Computed values

| Crystal | Theory | Result |
|---|---|---|
| rhombohedral BaTiO3(11-20)/cubic BeS(110) interface | r2SCAN+rVV10 | ideal work of separation (W_sep) 1.23 J m-2; shortest film–substrate distance 1.57 Å; interfacial dipole energy -2.06 eV |
| orthorhombic NbB(010)/orthorhombic AuSn4(010) interface | r2SCAN+rVV10 | ideal work of separation (W_sep) 2.88 J m-2; shortest film–substrate distance 2.73 Å; contact potential difference Φ(film) − Φ(substrate) -0.360 eV |